Computed values

Fe₁₄CoGa (Cmmm) was studied in r2SCAN+DMFT at 600 K with a fixed double counting, paramagnetic, from the conductivity under 0.5 eV, where its plasma energy of the conductivity under 0.5 eV by DMFT equals 5.05 eV.